Simulation summary

chalcopyrite CuBSe2 [I-42d] (300 K) was studied in DFT-r2SCAN, where its median phonon mean free path for heat conduction equals 100 nm, its v_median of heat-carrying phonons equals 2.7 km s⁻¹ and its median phonon lifetime (heat-carrying modes) equals 34 ps. Within r2SCAN+U, TaNbV2O6 [R3] (remark: without LO-TO splitting) is found to have an ω_max(Γ) of 659 1/cm. Within r2SCAN with HSE06 band edges, interstitial Se in Zr2N2Se [P63/mmc] (in the growth that favours it most) (remark: further charges may be stable) is found to have a defect formation energy with EF halfway between the VBM and CBM of 6.12 eV. Electrons in Mg2CdSe3 [Cc] was studied in r2SCAN + spin-orbit coupling, where its maximum S²σ/τ at 300 K equals 1.8 ×10¹⁰ W/(m K² s), its maximum S²σ/τ at 600 K equals 4.9 ×10¹⁰ W/(m K² s) and its maximum S²σ/τ at 900 K equals 8.8 ×10¹⁰ W/(m K² s).